ordered TaNiGe0.5Si0.5 (space group Pmc21) was studied in DFT (r2SCAN), where its formation energy equals -0.58 eV per atom. TlAg2TeBr8 (space group P2/m) was studied in r2SCAN+rVV10, where its formation energy equals -0.44 eV per atom.